DFT results

When cubic La4Rh6O19 (space group I23, No. 197) is calculated with r2SCAN, the number of electrons in occupied 2p states per O atom is 4.8 and the occupied O 2p band centre relative to EF is -3.38 eV. When TlBa5I5 (space group C2/m) is calculated with r2SCAN+rVV10, the number of electrons in occupied 5p states per I atom is 5.7 and the occupied I 5p band centre relative to EF is -4.91 eV. We ran r2SCAN on tetragonal La2NiGa4Sn2 (space group I4/mmm, No. 139) and found that its number of electrons in occupied 5d states per La atom is 2.4, its occupied La 5d band centre relative to EF is -2.77 eV, its number of electrons in occupied 4f states per La atom is 0.2, its occupied La 4f band centre relative to EF is -1.42 eV, its number of electrons in occupied 3d states per Ni atom is 8.9 and its occupied Ni 3d band centre relative to EF is -2.16 eV. When trigonal LaNiIrO6 (space group P312, No. 149) is calculated with r2SCAN+U, the number of electrons in occupied 5d states per Ir atom is 6.0, the occupied Ir 5d band center relative to the valence band maximum is -4.90 eV, the number of electrons in occupied 2p states per O atom is 4.8 and the occupied O 2p band center relative to the valence band maximum is -3.11 eV.